DFT results

When MgCd11Zn12S18Se6 (Cm) is calculated with r2SCANh, the theoretical widest gap near the Fermi level is 1.659 eV and the theoretical gap between filled and empty levels is 1.659 eV.

When ZnSnO3 (phase not stated) is measured, the band gap is 3.5 eV (1e+20 carriers per cm³). We ran DD-r2SCANH on ZnSnO3 (Pnc2, orthorhombic) and found that its theoretical widest gap near the Fermi level is 3.567 eV and its theoretical gap between filled and empty levels is 3.567 eV.

We ran DFT (LDA) on neutral V_O in Rb2Sn2O3 (R-3m, rhombohedral) (28-atom cell) and found that its theoretical widest gap near the Fermi level is 0.457 eV and its theoretical gap between filled and empty levels is 0.457 eV.

When Ru substituting for Zr in La2Zr2O7 (Fd-3m) (1 in 8) is calculated with DFT-PBEsol (remark: doubtful), the theoretical widest gap near the Fermi level is 1.255 eV.

When Pb6S4SeTe (Cm, monoclinic) is calculated with B1WC, the theoretical widest gap near the Fermi level is 1.589 eV and the theoretical gap between filled and empty levels is 1.589 eV.

We ran sX-LDA on neutral V_K in K2TeBr4I2 (I4/m, tetragonal) (36-atom cell) and found that its theoretical widest gap near the Fermi level is 1.953 eV and its largest spin moment on one atom is 0.063 μB.

Experiment gives In0.25Ga0.75As (alloy, F-43m) a band gap of 1.18 eV (film, strained on GaAs, optical measurement). When InGa3As4 (P3m1) is calculated with DFT-HSE06, the theoretical widest gap near the Fermi level is 0.779 eV and the theoretical gap between filled and empty levels is 0.779 eV.

When neutral H_i in Cd2Zn3STe4 (Cm, monoclinic) (40-atom cell) is calculated with EV93, the theoretical widest gap near the Fermi level is 0.520 eV and the theoretical gap between filled and empty levels is 0.000 eV.

When Br substituting for Se (site 2 of 2) in W2SSe2Te (P3m1) (1 in 8) is calculated with TASK, the theoretical widest gap near the Fermi level is 0.376 eV and the theoretical gap between filled and empty levels is 0.000 eV.

When In_Tl (site 1 of 2) in NaLaTl2I6 (R3, rhombohedral) (25% In) is calculated with DFT-HSE06, the theoretical widest gap near the Fermi level is 3.668 eV and the theoretical gap between filled and empty levels is 3.668 eV.

When P_S in AlSCl (C2/m, monoclinic) (1 in 12) is calculated with r2SCAN+D3(BJ), the theoretical widest gap near the Fermi level is 2.550 eV and the theoretical gap between filled and empty levels is 1.345 eV.

When Sn_Si in LiSr2SiO4F (P2_1/m, monoclinic) (1 in 4) is calculated with evGW0@r2SCAN, the theoretical widest gap near the Fermi level is 5.990 eV and the theoretical gap between filled and empty levels is 5.990 eV.